First-principles data

[r2SCAN] CaCu₂P₂ in I4/mmm: energy above the hull (EAH) = 20 meV atom⁻¹, atomization energy per atom = 3.98 eV/atom, N(EF) = 0.24 per eV per atom, band-structure Sommerfeld coefficient γ_band = 2.85 mJ/(mol K²), density = 4.90 g/cm³
[r2SCAN] LiCe₄OS₆ in P6₃mc: energy above the hull (EAH) = 0.0 meV atom⁻¹, atomization energy per atom = 5.62 eV/atom, N(EF) = 1.07 per eV per atom, band-structure Sommerfeld coefficient γ_band = 30.4 mJ/(mol K²), density = 5.13 g/cm³
[r2SCAN] Gd₁₆Ir₄In₄O in F-43m: energy above the hull (EAH) = 2 meV atom⁻¹, atomization energy per atom = 5.02 eV/atom, N(EF) = 0.62 per eV per atom, band-structure Sommerfeld coefficient γ_band = 36.8 mJ/(mol K²), density = 9.65 g/cm³, E_form (SOC) = -0.806 eV/atom
[r2SCAN] La₂Rh₄Sn₃Bi in P-4m2: energy above the hull (EAH) = 70 meV atom⁻¹, atomization energy per atom = 4.92 eV/atom, N(EF) = 0.60 per eV per atom, band-structure Sommerfeld coefficient γ_band = 14.2 mJ/(mol K²), density = 9.35 g/cm³, E_form (SOC) = -0.732 eV/atom
[r2SCAN] MgNb₃Ir₄ in P4/mmm: energy above the hull (EAH) = 37 meV atom⁻¹, atomization energy per atom = 6.74 eV/atom, N(EF) = 0.82 per eV per atom, band-structure Sommerfeld coefficient γ_band = 15.52 mJ/(mol K²), density = 14.19 g/cm³, E_form (SOC) = -0.543 eV/atom
[r2SCAN] Sr₂InSi₂ in Cmmm: energy above the hull (EAH) = 49 meV atom⁻¹, atomization energy per atom = 3.55 eV/atom, N(EF) = 0.40 per eV per atom, band-structure Sommerfeld coefficient γ_band = 4.65 mJ/(mol K²), density = 4.20 g/cm³
[r2SCAN] Ba4SrInAl5 in P-6m2: energy above the hull (EAH) = 0.0 meV atom⁻¹, atomization energy per atom = 3.11 eV/atom, N(EF) = 0.75 per eV per atom, band-structure Sommerfeld coefficient γ_band = 19.5 mJ/(mol K²), density = 4.15 g/cm³
[r2SCAN] Mn₃Ti₃S₈ in R-3m: energy above the hull (EAH) = 39 meV atom⁻¹, atomization energy per atom = 4.74 eV/atom, N(EF) = 0.29 per eV per atom, band-structure Sommerfeld coefficient γ_band = 9.5 mJ/(mol K²), density = 3.47 g/cm³
[r2SCAN] Cu₃Zn₅ in Cmmm: energy above the hull (EAH) = 43 meV atom⁻¹, atomization energy per atom = 2.46 eV/atom, N(EF) = 0.21 per eV per atom, band-structure Sommerfeld coefficient γ_band = 3.84 mJ/(mol K²), density = 8.41 g/cm³
[r2SCAN+rVV10] Au2Te3Se in P-1: energy above the hull (EAH) = 53 meV atom⁻¹, atomization energy per atom = 3.01 eV/atom, N(EF) = 0.44 per eV per atom, band-structure Sommerfeld coefficient γ_band = 6.24 mJ/(mol K²), density = 9.34 g/cm³, E_form (SOC) = -0.038 eV/atom
[r2SCAN] Mg₂Zr₂Rh₃ in R-3m: energy above the hull (EAH) = 41 meV atom⁻¹, atomization energy per atom = 5.14 eV/atom, N(EF) = 0.51 per eV per atom, band-structure Sommerfeld coefficient γ_band = 8.40 mJ/(mol K²), density = 6.99 g/cm³
[r2SCAN] Pd3PtGe2 in Ibam: energy above the hull (EAH) = 38 meV atom⁻¹, atomization energy per atom = 4.76 eV/atom, N(EF) = 0.18 per eV per atom, band-structure Sommerfeld coefficient γ_band = 2.58 mJ/(mol K²), density = 11.63 g/cm³, E_form (SOC) = -0.459 eV/atom